{"formula": "BaVO₃Cl", "sg": "Pnma", "case": "for T = 600 K", "xc": "r²SCAN", "upper cut-off frequency enclosing 50% of the integrated spectral thermal conductivity κ(ω) [1/cm]": 140, "upper cut-off frequency enclosing 90% of the integrated spectral thermal conductivity κ(ω) [1/cm]": 557}
{"formula": "SrMg₃Ir₂", "sg": "P6/mmm", "xc": "r²SCAN", "hyperbolic window width [eV]": 0.00, "average interband ε₂ between 800 and 2500 nm": 27}
{"formula": "La₂Zn₃P₄", "sg": "P2₁/m", "xc": "PET-MAD, harmonic, on a structure that the potential relaxed and DFT didn't", "frequency of the softest zone-centre optic mode with a machine-learning interatomic potential (negative when imaginary) [1/cm]": 57, "highest zone-centre mode wavenumber from an ML force field neglecting LO/TO splitting [1/cm]": 342, "phonon ω_min over cell-doubling q (ML potential, < 0 if imaginary) [1/cm]": 33, "frequency of the most unstable phonon mode with a machine-learned interatomic potential (negative, or 0 if all modes are stable) [1/cm]": 0, "highest phonon wavenumber calculated with a machine-learning force field [1/cm]": 343, "mean phonon frequency ⟨ω⟩ (MLIP) [1/cm]": 179}
{"formula": "YFe₃Ga₂", "sg": "P6/mmm", "xc": "r²SCAN", "hyperbolic window width [eV]": 0.00, "average interband ε₂ between 800 and 2500 nm": 34}
{"formula": "Li₂Ga₂GeS₆", "sg": "Fdd2", "case": "for T = 300 K", "xc": "r²SCAN", "50% thermal conductivity accumulation frequency at 100 nm grain size [1/cm]": 45, "90% thermal conductivity accumulation frequency at 100 nm grain size [1/cm]": 110}
{"formula": "Cu₃Ga₃Te₄Se₂", "sg": "C2", "case": "N at the Te position, Wyckoff position 4c at (0.08, 0.25, 0.56)", "xc": "r2SCAN+rVV10 with HSE06 band edges", "charge-state transition level (0/-1) referenced to the VBM [eV]": 0.03, "charge-state transition level (0/-1) under the CBM [eV]": 1.28}
{"formula": "BaF4", "sg": "P21/m", "case": "(010) surface, ending in BaF4 over BaF4", "xc": "r²SCAN", "Δz of surface Ba (positive away from the slab center) [Å]": -0.17}
{"formula": "Hf₂Ni₃Sn₂", "sg": "R3m", "case": "recoil-free γ-ray resonance absorption by tin-119", "xc": "r²SCAN", "average isomer shift relative to CaSnO₃ or SnO₂ [mm/s]": 1.33}
{"formula": "KRbAl₂O₄", "sg": "I4̄", "xc": "HSE06+BSE", "exciton binding energy (lowest direct state) [eV]": 0.710, "n(589 nm) with excitonic effects": 1.728}
{"formula": "C₈H₂₆Br₆O₄S₄Te", "sg": "P1̄", "xc": "r2SCAN+rVV10", "splitting of the top two valence bands [eV]": 0.28}
{"formula": "double perovskite Rb₂LiYBr₆", "xc": "r2SCAN+rVV10", "formation energy [eV per atom]": -2.03}
{"formula": "Hf₂IrPd", "sg": "Cmcm", "xc": "r²SCAN", "density of states at the Fermi level with spin-orbit coupling [per eV per atom]": 0.54}